Calculated properties

[DFT (r2SCAN)] tetragonal Ta4C5 in I4/m: volume of the unit cell = 216.5 Å³, number of formula units Z = 2
[DFT (r2SCAN)] Ti4TaCo3 in P4/mmm: unit cell volume (Z = 1) = 112.1 Å³, volume per atom = 14.02 Å³
[DFT-LDA] cubic PbTaO3 in Pm-3m: unit cell volume (Z = 1) = 64.44 Å³
[r2SCAN+D3(BJ)-ATM] CsRbNa2TiTe4 in P2: conventional cell volume (Z = 1) = 368.1 Å³, volume per atom = 40.89 Å³
[DFT (PBEsol)] orthorhombic Mg2GaAsN4 in Pmn2_1: unit cell volume (16 atoms) = 189.0 Å³, volume per atom = 11.81 Å³
[DFT (PBEsol)] monoclinic SrSn5Te6 in C2/m: unit-cell volume = 771.5 Å³, number of atoms in the cell = 24
[DFT (r2SCAN)] rhombohedral Li4CaSb2 in R-3m: unit cell volume (hexagonal axes, 21 atoms) = 459.4 Å³
[MS0] Nb2Si in I4/mcm: cell volume V = 194.3 Å³, number of formula units Z = 4
[r2SCAN+rVV10] hexagonal CsZr3InBi4 in P6/mmm: unit cell volume = 302.8 Å³, number of formula units Z = 1
[rVV10] alpha-V2O5 in Pmmn: unit cell volume = 180.5 Å³, number of atoms in the cell = 14
[rev-vdW-DF2] rhombohedral Ge2BiSbTe5 in R3m: unit cell volume (hexagonal axes) = 844.2 Å³, number of formula units Z = 3
[PET-OMat-S (machine-learned potential)] trigonal Ni3AuSn2 in P-3m1: unit cell volume = 91.34 Å³, number of atoms in the cell = 6, volume per atom = 15.22 Å³
[PET-OMat-S+D3(BJ) (machine-learned potential)] tetragonal NaBeP in P4/nmm: unit cell volume (6 atoms) = 89.65 Å³
[DFT (PBEsol)] trigonal Ba3Fe2PbO9 in P-3m1: volume of the unit cell (Z = 1) = 196.1 Å³
[hybrid DFT (HSE06)] TaVB4 in Pmma: unit cell volume (Z = 2) = 101.0 Å³, volume per atom = 8.414 Å³
[r2SCAN+rVV10] HfSSe in P21/m: unit cell volume (6 atoms) = 143.8 Å³